With band alignment (HSE06, as a correction to r2SCAN+rVV10), we obtain for a (0001)-oriented surface of trigonal K2O6TeTi in P-31c (against: water) a height of the HSE06 conduction band edge above the water reduction level at pH 7 of 3.47 eV, an OER driving force of photogenerated holes at pH 7 from HSE06 of -0.71 eV and a limiting overpotential available for splitting neutral water on the most stable crystal face at the HSE06 level of -0.71 eV.